Simulation summary

According to r2SCAN+SOC, electrons in Sb2Te2Se [R3m, #160] (remark: The undoped crystal's own electrons and holes change the coefficient by 10 μV/K or more up to 10¹⁸ per cm³ at 300 K, up to 10¹⁹ at 600 K and up to 10²⁰ at 900 K, and the second set's often at heavier doping and lower temperature too. Those values, of which some even have their sign reversed, hang on the gap, and on giving electrons and holes the same relaxation time. r2SCAN usually makes a gap too narrow. HSE06 gives these bands a gap of 0.28 eV) has a thermoelectric power at 900 K and a carrier density of 1e+18 cm⁻³ of 2 μV/K, a thermoelectric power at 900 K and a carrier density of 1e+19 cm⁻³ of -70 μV/K, a thermoelectric power at 900 K and a carrier density of 1e+20 cm⁻³ of -202 μV/K and a thermoelectric power at 900 K and a carrier density of 1e+21 cm⁻³ of -118 μV/K.
At the r2SCAN+SOC level, holes in Sr4Hf3TiO12 [P-1, #2] shows a thermoelectric power at 900 K and a carrier density of 1e+18 cm⁻³ of 874 μV/K, a thermoelectric power at 900 K and a carrier density of 1e+19 cm⁻³ of 675 μV/K, a thermoelectric power at 900 K and a carrier density of 1e+20 cm⁻³ of 477 μV/K and a thermoelectric power at 900 K and a carrier density of 1e+21 cm⁻³ of 281 μV/K.
According to HSE06+SOC, holes in SbB2O4F [P32, #145] has a thermoelectric power at 900 K and a carrier density of 1e+18 cm⁻³ of 792 μV/K, a thermoelectric power at 900 K and a carrier density of 1e+19 cm⁻³ of 594 μV/K, a thermoelectric power at 900 K and a carrier density of 1e+20 cm⁻³ of 396 μV/K and a thermoelectric power at 900 K and a carrier density of 1e+21 cm⁻³ of 201 μV/K.
At the HSE06+SOC level, holes in Y4Zr3O12 [P-1] shows a thermoelectric power at 900 K and a carrier density of 1e+18 cm⁻³ of 850 μV/K, a thermoelectric power at 900 K and a carrier density of 1e+19 cm⁻³ of 651 μV/K, a thermoelectric power at 900 K and a carrier density of 1e+20 cm⁻³ of 453 μV/K and a thermoelectric power at 900 K and a carrier density of 1e+21 cm⁻³ of 256 μV/K.